Task: estimate the r2SCAN meta-GGA result for CaAg2GaAl (Imm2).
Answer: reflectivity at 450 nm 59 %, reflectivity at 550 nm 68 %, reflectivity at 633 nm 62 % and reflectivity at 650 nm 63 %

Q: What does r2SCAN meta-GGA give for ScZr$_3$C$_2$Te$_2$ (P3m1)?
A: The reflectivity at 450 nm is 36 %, the reflectivity at 550 nm is 37 %, the reflectivity at 633 nm is 42 % and the reflectivity at 650 nm is 43 %.

Q: What does r2SCAN meta-GGA give for CaNiPd (Imma)?
A: The reflectivity at 450 nm is 51 %, the reflectivity at 550 nm is 53 %, the reflectivity at 633 nm is 60 % and the reflectivity at 650 nm is 60 %.

Q: What does r2SCAN meta-GGA give for FeAgGa (P4/nmm)?
A: The reflectivity at 450 nm is 48 %, the reflectivity at 550 nm is 49 %, the reflectivity at 633 nm is 53 % and the reflectivity at 650 nm is 52 %.

Q: What does r2SCAN meta-GGA give for CrFe$_2$AlC (P4/mmm)?
A: The reflectivity at 450 nm is 40 %, the reflectivity at 550 nm is 43 %, the reflectivity at 633 nm is 50 % and the reflectivity at 650 nm is 51 %.

Task: estimate the r2SCAN meta-GGA result for CaAgZnGe2 (I-4m2).
Answer: reflectivity at 450 nm 51 %, reflectivity at 550 nm 44 %, reflectivity at 633 nm 43 % and reflectivity at 650 nm 43 %

Task: estimate the r2SCAN meta-GGA result for Ca$_2$Pt$_4$Ga$_3$Al (P$\bar{4}$m2).
Answer: reflectivity at 450 nm 56 %, reflectivity at 550 nm 70 %, reflectivity at 633 nm 69 % and reflectivity at 650 nm 69 %

Q: What does r2SCAN meta-GGA give for CuAuZn2 (I-4m2)?
A: The reflectivity at 450 nm is 63 %, the reflectivity at 550 nm is 71 %, the reflectivity at 633 nm is 74 % and the reflectivity at 650 nm is 73 %.

Task: estimate the r2SCAN meta-GGA result for ScCu$_4$Ga (F$\bar{4}$3m).
Answer: reflectivity at 450 nm 62 %, reflectivity at 550 nm 69 %, reflectivity at 633 nm 76 % and reflectivity at 650 nm 75 %

Q: What does r2SCAN meta-GGA give for SrAgAl (P2$_1$/c)?
A: The reflectivity at 450 nm is 53 %, the reflectivity at 550 nm is 59 %, the reflectivity at 633 nm is 66 % and the reflectivity at 650 nm is 66 %.

Task: estimate the r2SCAN meta-GGA result for Y$_6$Al$_2$CO (Fm$\bar{3}$m).
Answer: reflectivity at 450 nm 56 %, reflectivity at 550 nm 51 %, reflectivity at 633 nm 55 % and reflectivity at 650 nm 54 %

Task: estimate the r2SCAN meta-GGA result for ZrCuAgIn (F$\bar{4}$3m).
Answer: reflectivity at 450 nm 44 %, reflectivity at 550 nm 39 %, reflectivity at 633 nm 48 % and reflectivity at 650 nm 50 %

Task: estimate the r2SCAN meta-GGA result for VCoAl (Cmcm).
Answer: reflectivity at 450 nm 50 %, reflectivity at 550 nm 53 %, reflectivity at 633 nm 57 % and reflectivity at 650 nm 58 %

Q: What does r2SCAN+rVV10 give for PdVSe$_5$ (Cmcm)?
A: The reflectivity at 450 nm is 46 %, the reflectivity at 550 nm is 47 %, the reflectivity at 633 nm is 50 % and the reflectivity at 650 nm is 51 %.

Task: estimate the r2SCAN meta-GGA result for NbWMo$_6$ (P4/mmm).
Answer: reflectivity at 450 nm 59 %, reflectivity at 550 nm 58 %, reflectivity at 633 nm 60 % and reflectivity at 650 nm 60 %

Q: What does r2SCAN meta-GGA give for Ca$_2$Pd$_2$Hg (Immm)?
A: The reflectivity at 450 nm is 42 %, the reflectivity at 550 nm is 53 %, the reflectivity at 633 nm is 55 % and the reflectivity at 650 nm is 55 %.

Task: estimate the r2SCAN meta-GGA result for Au$_2$SnBi (Pm).
Answer: reflectivity at 450 nm 70 %, reflectivity at 550 nm 73 %, reflectivity at 633 nm 77 % and reflectivity at 650 nm 78 %

Q: What does r2SCAN meta-GGA give for Ni$_2$RhBi$_4$ (C2/m)?
A: The reflectivity at 450 nm is 54 %, the reflectivity at 550 nm is 56 %, the reflectivity at 633 nm is 59 % and the reflectivity at 650 nm is 60 %.

Q: What does r2SCAN meta-GGA give for Zr$_3$Rh (P4/mmm)?
A: The reflectivity at 450 nm is 53 %, the reflectivity at 550 nm is 61 %, the reflectivity at 633 nm is 65 % and the reflectivity at 650 nm is 65 %.

Q: What does r2SCAN meta-GGA give for PtAs$_2$ (platinum diarsenide) (Pnnm)?
A: The reflectivity at 450 nm is 52 %, the reflectivity at 550 nm is 52 %, the reflectivity at 633 nm is 51 % and the reflectivity at 650 nm is 51 %.

Q: What does r2SCAN meta-GGA give for Zr6RhIn2 (P-62m)?
A: The reflectivity at 450 nm is 49 %, the reflectivity at 550 nm is 49 %, the reflectivity at 633 nm is 53 % and the reflectivity at 650 nm is 53 %.

Q: What does r2SCAN meta-GGA give for Nb6SnBi (Pm-3)?
A: The reflectivity at 450 nm is 54 %, the reflectivity at 550 nm is 56 %, the reflectivity at 633 nm is 57 % and the reflectivity at 650 nm is 58 %.

Task: estimate the r2SCAN meta-GGA result for Sc$_2$Ir$_5$B$_4$ (Fmmm).
Answer: reflectivity at 450 nm 49 %, reflectivity at 550 nm 52 %, reflectivity at 633 nm 52 % and reflectivity at 650 nm 51 %

Task: estimate the r2SCAN meta-GGA result for HfNi3Pt4 (I4/mmm).
Answer: reflectivity at 450 nm 58 %, reflectivity at 550 nm 55 %, reflectivity at 633 nm 55 % and reflectivity at 650 nm 56 %